DFT results

formula, symmetry, theory, remark, result
Sr3Ir2In3, "Cmcm, #63", r2SCAN, -, cell volume (Z = 4) 873.0 Å³
TaRh, "P2/m, #10", PET-MAD-S 1.6 (machine-learned potential), -, unit cell volume 93.55 Å³; number of atoms in the cell 6
MgZn2F6, "P-31m, #162", r2SCAN, -, volume of the unit cell 99.76 Å³; number of atoms in the cell 9
Sn3SeS5, "P3m1, #156", HSE06+D3(BJ), -, volume of the unit cell 199.9 Å³; number of formula units Z 1
CdCN2, "R-3m, #166", optPBE-vdW, -, "conventional cell volume (hexagonal axes, Z = 3) 165.2 Å³; volume per atom 13.77 Å³"
LiRaP, P4/nmm, r²SCAN+rVV10, -, volume of the conventional unit cell 155.8 Å³; number of atoms in the cell 6
AlB2-type CrB2, "P6/mmm, #191", BEEF-vdW, doubtful, unit cell volume (Z = 1) 23.06 Å³
SiGe, R-3m, PET-OMAD-S (machine-learned potential), -, cell volume (hexagonal axes) 254.7 Å³; number of formula units Z 6; volume per atom 21.23 Å³